DFT results

At the r2SCAN meta-GGA level, InPtCa<sub>2</sub> [P4/mmm] shows a N_3d(E<sub>F</sub>) of Ca in states/(eV·Ca atom) of 0.29, a N_5d(E<sub>F</sub>) of Pt in states/(eV·Pt atom) of 0.15, a N_5s(E<sub>F</sub>) of In in states/(eV·In atom) of 0.048 and a N_5p(E<sub>F</sub>) of In in states/(eV·In atom) of 0.69.